Q: What does SCAN+rVV10 give for Ba2BiSbO6 [R-3]?
A: The unit cell volume (hexagonal axes) is 467.1 Å³, the number of formula units Z is 3 and the volume per atom is 15.57 Å³.

Task: estimate the r²SCAN+rVV10 result for tetragonal Ba2VO4 (barium vanadium oxide) [#139].
Answer: unit cell volume 209.3 Å³ and number of atoms in the cell 14

Task: estimate the MACE-MPA-0 (machine-learned potential) result for orthorhombic HfSnPbCaO6 [#25].
Answer: unit cell volume 141.3 Å³ and number of formula units Z 1

Task: estimate the r²SCAN+rVV10 result for orthorhombic ordered PbZr0.2Ti0.8O3 [#35].
Answer: unit cell volume 652.5 Å³ and number of atoms in the cell 50

Q: What does PBE+D3(BJ) give for trigonal HfSSe [#156]?
A: The unit cell volume is 68.58 Å³ and the number of atoms in the cell is 3.

Task: estimate the r²SCAN+rVV10 result for rhombohedral K3SbSe3S [#161].
Answer: unit cell volume (hexagonal axes) 1475 Å³ and number of formula units Z 6

Q: What does r²SCAN+rVV10 give for monoclinic HfSe2S [#11]?
A: The unit cell volume (Z = 2) is 180.4 Å³.

Q: What does DFT (PBEsol) give for Nb2Zn [I4/mmm]?
A: The unit cell volume is 98.13 Å³, the number of atoms in the cell is 6 and the volume per atom is 16.35 Å³.

Task: estimate the CHGNet 0.3.0 (machine-learned potential) result for monoclinic Ba4FeCoO6 (barium iron cobalt oxide) [#12].
Answer: unit cell volume 437.2 Å³ and number of atoms in the cell 24

Q: What does r2SCAN meta-GGA give for Li5Sn [P6/mmm]?
A: The unit cell volume (Z = 1) is 109.3 Å³.

Q: What does PET-OMat-S (machine-learned potential) give for tetragonal intermetallic Ru2CuAl4 [#139]?
A: The unit cell volume is 203.3 Å³ and the number of atoms in the cell is 14.

Q: What does DFT (PBE) give for tetragonal caesium silver antimony chloride [#123]?
A: The unit cell volume is 331.4 Å³, the number of formula units Z is 1 and the volume per atom is 33.14 Å³.

Q: What does PET-MAD-S 1.6+D3(BJ) (machine-learned potential) give for monoclinic mercury(I) nitrite [#14]?
A: The unit cell volume (16 atoms) is 270.6 Å³.

Q: What does DFT (PBE) give for orthorhombic intermetallic SrMnPt [#74] (remark: not the ground state)?
A: The unit cell volume (12 atoms) is 253.0 Å³.

Q: What does r2SCAN meta-GGA give for tetragonal YInN2 (yttrium indium nitride) [#141]?
A: The unit cell volume (Z = 4) is 219.7 Å³ and the volume per atom is 13.73 Å³.

Task: estimate the r2SCAN meta-GGA result for tetragonal intermetallic ZrGa [#123].
Answer: unit cell volume (Z = 1) 37.36 Å³